Calculated properties

Calculations on CoNiIn₁₂ in I4/mmm with MACE-MPA-0 (machine-learned potential) yield a unit cell volume of 671.7 Å³ and a number of formula units Z of 2. Calculations on InNi₃F₇ in Imma with PBE+U yield a unit cell volume of 575.5 Å³ and a number of formula units Z of 4. Calculations on C₇H₁₀O₅ in P2₁ with PET-OMAD-S+D3(BJ) (machine-learned potential) yield a unit cell volume of 382.6 Å³ and a number of formula units Z of 2. Calculations on MgGeN₂ in R3m with PBEsol yield a unit cell volume (hexagonal axes, 12 atoms) of 143.7 Å³. Calculations on Ba₃NbO₆ in P1 with r²SCAN yield a unit cell volume of 175.0 Å³, a number of atoms in the cell of 10 and a volume per atom of 17.50 Å³. With r²SCAN, we obtain for CoNiAg₂Cu₄ in Pm a unit cell volume of 103.4 Å³ and a number of atoms in the cell of 8. Calculations on LaBeGe₂ in Cmcm with r²SCAN yield a unit cell volume (16 atoms) of 310.7 Å³ and a volume per atom of 19.42 Å³. Calculations on CdSnAs₂ in P2/m with r2SCAN+rVV10 yield a unit cell volume (8 atoms) of 221.0 Å³. With CHGNet 0.3.0 (machine-learned potential), we obtain for HfVO4 in P-4m2 a unit cell volume of 65.99 Å³, a number of formula units Z of 1 and a volume per atom of 11.00 Å³. Calculations on BaGd₂CuO₅ in Pnma with r²SCAN yield a unit cell volume (36 atoms) of 508.7 Å³. Calculations on Al₂PSb in P4̄m2 with PBE yield a unit cell volume of 100.8 Å³, a number of formula units Z of 1 and a volume per atom of 25.19 Å³. With r2SCAN+U, we obtain for BaCu₃O₄ in Cmmm a unit cell volume (Z = 2) of 239.4 Å³ and a volume per atom of 14.96 Å³. With r²SCAN, we obtain for CGe₁₃Si₂ in P3m1 a unit cell volume (16 atoms) of 337.8 Å³. Calculations on CuPt-ordered InGaAs2 in R3m with r²SCAN yield a unit cell volume (hexagonal axes) of 307.5 Å³ and a number of formula units Z of 3. With r2SCAN+rVV10, we obtain for C₁₁H₁₀ClNO₂S in P1̄ a unit cell volume (Z = 2) of 555.9 Å³. With PBEsol, we obtain for Sr₂RuSnO₆ in C2/m a unit cell volume of 253.6 Å³, a number of formula units Z of 2 and a volume per atom of 12.68 Å³. With r²SCAN, we obtain for Nd₃Au₃Sb₄ in I4̄3d a unit cell volume of 1024 Å³, a number of formula units Z of 4 and a volume per atom of 25.61 Å³. With EAM (force field), we obtain for TiWAl in P6̄m2 a unit cell volume of 53.53 Å³ and a number of formula units Z of 1. Calculations on In₂AlN₃ in Cmc2₁ with r2SCAN+rVV10 yield a unit cell volume (24 atoms) of 324.0 Å³. Calculations on Hf₃TiSi₄ in Cmmm with AM05 yield a unit cell volume of 285.8 Å³ and a number of formula units Z of 2. With HSE06, we obtain for Ca2Sb2O7 in Imma a unit cell volume of 557.9 Å³ and a number of formula units Z of 4. Calculations on InGaAlAs₃ in P3m1 with GFN1-xTB (tight binding) yield a unit cell volume (6 atoms) of 143.1 Å³ and a volume per atom of 23.85 Å³. With r²SCAN, we obtain for HfZrC in C2/m a unit cell volume (Z = 4) of 201.8 Å³. With SevenNet-0 (machine-learned potential), we obtain for Co5Cu3 in Fmm2 a unit cell volume of 363.7 Å³, a number of formula units Z of 4 and a volume per atom of 11.37 Å³. Calculations on EuCu₄Al₈ in I4/mmm with r²SCAN yield a unit cell volume of 395.2 Å³ and a number of atoms in the cell of 26. With MACE-MPA-0 (machine-learned potential), we obtain for Ni₂AuGa in Fm3̄m a unit cell volume of 215.6 Å³, a number of formula units Z of 4 and a volume per atom of 13.48 Å³. With PBE, we obtain for CuPt in P6̄m2 a unit cell volume of 28.16 Å³ and a number of formula units Z of 1. With PET-OMat-S (machine-learned potential), we obtain for LiSbTe₂ in P4mm a unit cell volume (Z = 1) of 118.8 Å³ and a volume per atom of 29.69 Å³. With r²SCAN, we obtain for Ti₂RuO₆ in Pmma a unit cell volume of 376.9 Å³ and a number of formula units Z of 4. Calculations on HfZr₃Co₈ in R3m with r²SCAN yield a unit cell volume (hexagonal axes) of 499.7 Å³ and a number of formula units Z of 3. With r²SCAN, we obtain for Hf₃B₂N₂ in P6₃/mmc a unit cell volume of 152.5 Å³, a number of formula units Z of 2 and a volume per atom of 10.89 Å³. Calculations on Zn₃Ga₃SbAs₂S₃ in Cm with PBEsol yield a unit cell volume (Z = 2) of 527.5 Å³.